DFT results

compound, symmetry, system, theory, remark, electron work function [eV], experimental value
orthorhombic YNiGa(101) surface, "Pnma, no. 62", Y termination above YNi, r²SCAN, -, 2.98, -
triclinic Na13Cd2(113) surface, "P-1, no. 2", -, r2SCAN+rVV10, -, 2.94, -
cubic ScWTc2(110) surface, "Fm-3m, no. 225", -, r²SCAN, -, 4.22, -
florenskyite (TiFeP), -, "(210) slab, P termination above Ti", r²SCAN, -, 4.22, -
orthorhombic Rh2Pt(013) surface, "Pnma, no. 62", -, r²SCAN, -, 5.34, -
rhombohedral CaY3In4(11-20) surface, "R-3m, no. 166", -, r2SCAN+rVV10, -, 3.55, -
HoCuPb, P63mc, "(10-10) surface, ending in CuPb over 2 Ho", r²SCAN, -, 4.45, -
HoAl3, Pm-3m, "(111) surface, ending in HoAl3 over HoAl3", r²SCAN, -, 4.17, -
orthorhombic ZrMoMn(130) surface, "Cmcm, no. 63", -, r²SCAN, -, 3.85, -
spinel CuV2S4(111) surface, -, Cu termination above 4 S, r²SCAN, -, 5.62, -
cubic TiTc2Sb(110) surface, "Fm-3m, no. 225", -, r2SCAN+rVV10, -, 4.37, -
ThCr2Si2-type PrNi2As2(001) surface, -, a half-occupied layer of Pr termination above As, r²SCAN, -, 2.33, -
cubic Cr3IrN(111) surface, "Pm-3m, no. 221", Cr3Ir termination above N, r²SCAN, -, 4.65, -
monoclinic FeNi4Al(100) surface, "C2/m, no. 12", 11.4 Å thin film, HSE06, doubtful, 3.90, -
rhombohedral Bi(10-11) surface, -, Bi termination above Bi, r2SCAN+rVV10, -, 4.36, "Bi (rhombohedral, R-3m): work function = 4.34 eV"
trigonal HfZr2C3(10-12) surface, "P-3m1, no. 164", -, r²SCAN, -, 4.08, -